Computed values

compound	space group	method	result
hexagonal Mn$_3$ZnGe$_2$	P6/mmm	DFT (PBEsol)	unit cell volume (Z = 1) 86.57 Å³
cubic AuIn$_2$	Fm$\bar{3}$m	optB88-vdW	unit cell volume 300.5 Å³; number of atoms in the cell 12
tetragonal Ti$_4$Mo	I4/m	r2SCAN meta-GGA	unit cell volume (Z = 2) 168.2 Å³; volume per atom 16.82 Å³
rhombohedral LaPtPdIn	R3m	r2SCAN meta-GGA	unit cell volume (hexagonal axes) 268.1 Å³; number of atoms in the cell 12
tetragonal TaRh$_2$Al$_3$	P4/mmm	optB88-vdW	unit cell volume 87.45 Å³; number of atoms in the cell 6
monoclinic GdSeS	P2$_1$/c	r2SCAN meta-GGA	volume of the conventional unit cell (12 atoms) 265.6 Å³
monoclinic Ac$_2$Te$_3$O$_{12}$	P2$_1$/c	HSE06 hybrid DFT	unit cell volume 1010 Å³; number of atoms in the cell 68
α-Li$_3$AlH$_6$	-	PBE+D3(BJ)	unit cell volume (hexagonal axes) 496.2 Å³; number of formula units Z 6
tetragonal TlBiOF$_2$	P4/nmm	optB86b-vdW	cell volume (Z = 2) 188.7 Å³
monoclinic MgZn$_2$CdS$_2$Se$_2$	Pm	SCAN+rVV10	unit cell volume (8 atoms) 183.5 Å³; volume per atom 22.94 Å³
V4CdO10	Amm2	PET-OMat-S (machine-learned potential)	cell volume (30 atoms) 467.3 Å³; volume per atom 15.58 Å³
triclinic Rb$_2$Co$_3$F$_{12}$	P$\bar{1}$	r²SCAN+U	unit cell volume (Z = 1) 263.5 Å³; volume per atom 15.50 Å³
L11 PtCu	-	N12-SX	volume of the conventional unit cell (hexagonal axes, 6 atoms) 81.90 Å³
hexagonal Sc$_6$BiSb	P$\bar{6}$m2	RPBE	unit cell volume 192.3 Å³; number of atoms in the cell 8
cubic CaScAgIn	F$\bar{4}$3m	r2SCAN meta-GGA	unit cell volume (Z = 4) 378.4 Å³
PtUO4	Immm	r²SCAN+D4	unit cell volume (Z = 2) 181.1 Å³
orthorhombic Cu$_4$Hg$_2$SnPbSe$_8$	Imm2	DFT (PBEsol)	cell volume (Z = 2) 792.1 Å³
triclinic C$_{12}$H$_4$N$_2$S$_2$	P$\bar{1}$	r²SCAN+D3(BJ)	conventional cell volume 485.3 Å³; number of atoms in the cell 40; volume per atom 12.13 Å³
orthorhombic RhCuAg$_7$	Imm2	MACE-MPA-0 (machine-learned potential)	unit cell volume (Z = 2) 304.6 Å³
tetragonal Rb$_2$InScSe$_4$	I$\bar{4}$2m	AM05	unit-cell volume 491.7 Å³; number of formula units Z 2
monoclinic Hf$_2$TiNiPd$_3$As$_4$	Pm	r2SCAN meta-GGA	conventional cell volume 186.4 Å³; number of formula units Z 1
trigonal Li$_2$ZnS$_2$	P3m1	r2SCAN meta-GGA	unit cell volume (5 atoms) 82.60 Å³; volume per atom 16.52 Å³
orthorhombic TbCoC$_2$	Amm2	r2SCAN meta-GGA	volume of the conventional unit cell 96.00 Å³; number of atoms in the cell 8
tetragonal Pb$_3$SnTe$_3$S	P4/mmm	MACE-MPA-0 (machine-learned potential)	conventional cell volume (Z = 1) 264.8 Å³